Computed values

Within r²SCAN+rVV10, iron(III) bromide (FeBr3) (space group P63/mcm, No. 193) is found to have a total spin moment of 0.00 μB per formula unit. Ca2NiPtO6 (space group P21/c) was studied in r²SCAN+U, where its net magnetic moment equals 0.00 μB/formula unit. Co3Pd5 (space group P2/m, No. 10) was studied in DFT-PBEsol (remark: not the ground state), where its magnetic moment equals 0.00 μB per formula unit. Within DFT-PBE, MgTi3Ru2Pt2 (space group P4/nmm, No. 129) is found to have a net magnetic moment of 0.00 μB per formula unit. Cu2SiSe3 (space group Cc, No. 9) was studied in r²SCAN+rVV10, where its M_tot equals 0.00 μB per formula unit. Within DFT-PBE, CaLa2Si (space group Pnma, No. 62) is found to have a magnetic moment of 0.00 μB/formula unit. CuI (space group Fm-3m) was studied in r²SCAN+rVV10, where its net magnetic moment equals 0.00 μB per formula unit. zinc succinate (ZnH4C4O4) (space group C2, No. 5) was studied in DFT-PBE, where its magnetic moment equals 0.00 μB/formula unit. Fe3NiSi (space group P213, No. 198) was studied in DFT-PBEsol, where its total magnetic moment equals 6.51 μB/formula unit. Ba2LaCr3O9 (space group C2, No. 5) was studied in DFT-r2SCAN (remark: another spin order may be lower), where its total spin moment equals 7.01 μB/formula unit. IrNi5CuAu (space group Immm, No. 71) was studied in DFT-PBEsol (remark: doubtful; another spin order may be lower), where its total magnetic moment equals 1.32 μB/formula unit. Within DFT-r2SCAN, Ag2MnSiS3Se (space group Cm, No. 8) (remark: another spin order may be lower) is found to have a magnetic moment per formula unit of 5.00 μB.